DFT results

## Al$_2$ScN$_3$ in No. 38
MACE-MPA-0 (machine-learned potential) results
unit cell volume (24 atoms): 267.2 Å³
volume per atom: 11.13 Å³

## W3SeF16 in P1
r2SCAN meta-GGA results
unit-cell volume (20 atoms): 336.6 Å³

## PdZr$_2$As$_3$ in No. 115
r2SCAN meta-GGA results
volume of the conventional unit cell (6 atoms): 113.4 Å³

## Fe$_2$MnGeO$_6$ in No. 146
r²SCAN+U results
volume of the unit cell (hexagonal axes, 30 atoms): 304.5 Å³

## Ag$_2$Y in No. 139
r²SCAN+rVV10 results
volume of the unit cell (6 atoms): 125.2 Å³

## trimanganese diphosphide in No. 115
r2SCAN meta-GGA results
cell volume (5 atoms): 91.70 Å³

## Ru$_5$NbY$_2$B$_2$ in No. 127
r2SCAN meta-GGA results
conventional cell volume (20 atoms): 288.6 Å³
volume per atom: 14.43 Å³

## Li2CaMgBr5Cl in P1
optB88-vdW results
unit cell volume (Z = 1): 255.1 Å³

## ReSrF$_6$ in No. 148
DFT (PBEsol) results
cell volume (hexagonal axes, Z = 3): 484.4 Å³

## PtGeSi in P4/nmm
SevenNet-0 (machine-learned potential) results
conventional cell volume (Z = 2): 104.5 Å³

## Nb2InB in P63/mmc
r2SCAN meta-GGA results
volume of the conventional unit cell (Z = 2): 132.2 Å³
volume per atom: 16.52 Å³

## Li₂Mn(CO₃)₂ in Fdd2
HSE06 hybrid DFT results
unit cell volume: 1026 Å³
number of formula units Z: 8
volume per atom: 11.66 Å³

## Cu2HgPbS4 in I-42m
r2SCAN meta-GGA results
volume of the unit cell (Z = 2): 355.2 Å³
volume per atom: 22.20 Å³

## VSiW in No. 107
optB86b-vdW results
unit-cell volume: 83.06 Å³
number of atoms in the cell: 6

## CsCl-type FeTi
DFT (PBEsol) results
unit cell volume: 24.71 Å³
number of formula units Z: 1

## NiAgBi2 in P-3m1
r2SCAN meta-GGA results
unit cell volume (4 atoms): 90.28 Å³